Fr$_2$AsOF$_5$ (I4mm) by DFT-PBEsol (remark: doubtful: the cell isn't fully relaxed) → unit cell volume (Z = 2) 384.6 Å³